First-principles data

We ran r2SCAN+D4 on the (001) Sr3In2P4 surface (Pnnm, #58) (8.6 Å thick film) and found that its surface electron affinity χ is 3.02 eV.
We ran r2SCAN+rVV10 on half-Heusler CePtBi and found that its ⟨V_Bader⟩(Ce) is 21.6 Å3, its ⟨V_Bader⟩(Pt) is 26.6 Å3 and its ⟨V_Bader⟩(Bi) is 31.5 Å3.
When CaTcIrSi2 (I-4m2, #119) is calculated with r²SCAN, the calculated band gap is 0.00 eV.
When CoNi3 (R-3m, #166) is calculated with r²SCAN (remark: without LO-TO splitting), the top zone-centre optical mode is 302 cm⁻¹.
We ran r²SCAN on Ca2PdPt4Si3 (P-4m2) and found that its reflectance at a wavelength of 450 nm is 46 %, its reflectance at a wavelength of 550 nm is 54 %, its reflectance at a wavelength of 633 nm is 59 % and its reflectance at a wavelength of 650 nm is 58 %.
When AuCu2GaS4 (P1, #1) is calculated with HSE06 (remark: doubtful: it includes the strain energy of another functional's geometry), the formation energy from the elements is -0.27 eV per atom.
When La2MgRuO6 (R-3, #148) is calculated with r²SCAN, the formation energy from the elements is -2.87 eV per atom.
When Cu2ZnSnTe2Se2 (P1, #1) is calculated with HSE06, the calculated smallest direct band-gap energy E_g,dir is 0.73 eV and the calculated band gap with SOC is 0.59 eV.
We ran r2SCAN with HSE06 band edges on an In_Zn center in Rb2ZnH4 (Pnma, #62) and found that its (+/0) CTL above the VBM is 3.80 eV, its (+/0) CTL below the CBM is 1.39 eV, its (0/−) CTL above the VBM is 3.88 eV and its (0/−) CTL below the CBM is 1.31 eV.
When cubic NiO is calculated with HSE06, the calculated band gap is 4.59 eV. When NiO (Fm-3m) is measured, the band gap is 4.0 eV (NaCl type).
When Li2EuGeSe4 (I-42m, #121) is calculated with r²SCAN, the minimum germanium–selenium bond distance d_min is 2.36 Å, the minimum lithium–selenium bond distance d_min is 2.57 Å and the minimum europium–selenium bond distance d_min is 3.23 Å.
When Ca2(O2)F2 (C2/m, #12) is calculated with r²SCAN, the compression modulus is 94 GPa.
When CH7P7Se4 (Pc, #7) is calculated with rVV10, the lowest zone-centre optic mode frequency (negative when imaginary) is 15.20 cm⁻¹.
We ran r2SCAN with HSE06 band edges on a film of YPt3 on β-Ga2O3(001) (remark: this method failed its lab check) and found that its Φ_Bn is 0.08 eV and its Φ_Bp is 4.10 eV.
We ran r²SCAN on Mo6Fe7 (R-3m, #166) and found that its magnetic moment per atom is 0.00 Bohr magnetons per atom.
We ran r2SCAN+D3(BJ) on NaN3 (I4/mcm, #140) and found that its lowest zone-centre optic mode frequency (negative when imaginary) is 135.8 cm⁻¹, its average electronic part of the relative permittivity is 2.739, its long-wavelength index of refraction (isotropic average) is 1.655 and its birefringence (n_e − n_o) is -0.300. When NaN3 (R-3m) is measured, the electronic permittivity is 2.2, the refractive index is 1.38 (in the basal plane) and the size of the birefringence is 0.36 (at 589 nm).
When LaCo2SnSi (I4mm, #107) (lattice fixed to that of LaCo2SiGe) is calculated with r²SCAN (remark: without LO-TO splitting), the top zone-centre optical mode is 426 cm⁻¹.
When Hf2VSe4Te2 (P3m1) is calculated with LDA (remark: doubtful: it includes the strain energy of another functional's geometry), the formation energy from the elements is -0.92 eV per atom.
When a-Ge–Te–Se–S (20 at.% Ge, 50 at.% Te, 25 at.% Se and 5 at.% S) is calculated with r2SCAN+rVV10 (remark: a learned potential made the glass), the phonon heat capacity C_v(500 K) in the harmonic approximation is 0.246 J g⁻¹ K⁻¹ and the phonon heat capacity C_v(600 K) in the harmonic approximation is 0.247 J g⁻¹ K⁻¹.
When HfSn2Se4Te2 (C2/m) is calculated with LDA, the density of electronic states g(E) within roughly 0.4 eV on either side of the Fermi level is 0.363 states/eV per atom.
When Zr3WN6 (Cmc21) (at 600 K) is calculated with r²SCAN, the median mean free path of heat-carrying phonons is 18 nm, the median group velocity of heat-carrying phonons is 3.2 km s⁻¹ and the median relaxation time of heat-carrying phonons is 5.0 ps.
When CaZrIr2 (P4/mmm, #123) is calculated with r²SCAN, the interband imaginary permittivity ε″ at 0.5 eV is 48, the interband imaginary permittivity ε″ at 0.75 eV is 43, the interband imaginary permittivity ε″ at 1 eV is 47, the interband imaginary permittivity ε″ at 1.25 eV is 33, the interband imaginary permittivity ε″ at 1.5 eV is 19 and the interband imaginary permittivity ε″ at 2 eV is 13.
When LiInMo3O8 (P3m1, #156) is calculated with r2SCAN+U, the ⟨V_Bader⟩(Li) is 2.9 Å3, the ⟨V_Bader⟩(In) is 11.7 Å3, the ⟨V_Bader⟩(Mo) is 9.8 Å3 and the ⟨V_Bader⟩(O) is 12.4 Å3.
We ran r2SCAN+rVV10 on monohydrocalcite (CaCO3·H2O) and found that its E_hull is 5 meV/atom, its cohesive energy is 5.20 eV per atom and its crystal density is 2.51 g/cm³.
When a N_O center in Sr2InTaO6 (P2_1/c, #14) (crystallographic site 4e, x/a = 0.26, y/b = 0.71, z/c = 0.04) is calculated with r2SCAN with HSE06 band edges, the emission bandwidth at 300 K for electron capture by a center of charge 0 is 0.68 eV.
When an O_i center in TiO2-II (in the growth regime where the defect forms most readily) is calculated with r2SCAN with HSE06 band edges, the formation energy at the VBM for charge state +2 is 1.15 eV, the formation energy at the VBM for charge state +1 is 2.36 eV, the formation energy at the VBM for charge state 0 is 3.57 eV, the formation energy at the VBM for charge state -1 is 6.58 eV and the formation energy at the VBM for charge state -2 is 8.26 eV.
We ran r2SCAN + SOC on CaAs2 (P21/m) (remark: The undoped crystal's own electrons and holes change the coefficient by 10 μV/K or more up to 10¹⁹ per cm³ at 300 K, up to 10¹⁹ at 600 K and up to 10²⁰ at 900 K, and the second set's often at heavier doping and lower temperature too. Those values, of which some even have their sign reversed, hang on the overlap, and on giving electrons and holes the same relaxation time. r2SCAN can close a real gap) and found that its Seebeck coeff. (intrinsic, 3rd most conductive direction, 600 K) is -84 μV/K and its Seebeck coeff. (intrinsic, 3rd most conductive direction, 900 K) is -52 μV/K.
We ran r²SCAN on In2GaSb3 (P3m1, #156) and found that its lattice parameter along the a axis is 4.542 Å, its c-axis length is 22.26 Å, its crystal density is 5.550 g/cm³ and its average nearest-neighbor distance ⟨d_NN⟩ is 2.748 Å.
We ran r²SCAN on RbMgBO3 (P2_13, #198) and found that its ε_s is 5.9.
We ran r²SCAN on the (10-10) SrV6O11 surface (P6_3/mmc, #194) (Sr (out of SrVO4) termination above O and, on the other side, VO4 (out of SrVO4) termination above 4 V) and found that its surface energy averaged over both terminations is 1.59 J/m2 and its isotropic part of the mean tensile surface stress is 1.2 N/m.
We ran r2SCAN+rVV10 on Sr2SnSbS5 (Cmc21) (remark: has imaginary modes) and found that its maximum imaginary frequency in the phonon spectrum (given as negative) is -125 cm⁻¹ and its phonon cutoff frequency is 345 cm⁻¹.
When Ti2GaGe3 (C222, #21) is calculated with r²SCAN, the magnetic moment per atom is 0.00 Bohr magnetons per atom.